Simulation summary

| compound | symmetry | system | method | remark | result |
|---|---|---|---|---|---|
| IrP3O9 | P-1 | electron transport | HSE06 with spin–orbit coupling | - | highest power factor over relaxation time (300 K) 6.8 ×10¹⁰ W/(m K² s) |
| potassium phosphide (K2P3) | Fmmm | holes in the valence band | r²SCAN with spin–orbit coupling | The undoped crystal's own electrons and holes change the coefficient by 10 μV/K or more up to 10¹⁸ per cm³ at 900 K, and the second set's often at heavier doping and lower temperature too. Those values hang on the gap, and on giving electrons and holes the same relaxation time. r2SCAN usually makes a gap too narrow. HSE06 gives these bands a gap of 1.28 eV | highest power factor over relaxation time (300 K) 4.4 ×10¹⁰ W/(m K² s); highest power factor over relaxation time (600 K) 11 ×10¹⁰ W/(m K² s); highest power factor over relaxation time (900 K) 17 ×10¹⁰ W/(m K² s) |
| Zn(AsF6)2 | P-1 | holes | r²SCAN with spin–orbit coupling | The holes are so heavy that they may hop rather than move in bands, which the calculation assumes | highest power factor over relaxation time (300 K) 12 ×10¹⁰ W/(m K² s); highest power factor over relaxation time (600 K) 10 ×10¹⁰ W/(m K² s); highest power factor over relaxation time (900 K) 8.6 ×10¹⁰ W/(m K² s) |
| zinc-blende CdSe | F-43m | holes | HSE06 with spin–orbit coupling | - | highest power factor over relaxation time (300 K) 6.5 ×10¹⁰ W/(m K² s); highest power factor over relaxation time (600 K) 23 ×10¹⁰ W/(m K² s); highest power factor over relaxation time (900 K) 49 ×10¹⁰ W/(m K² s) |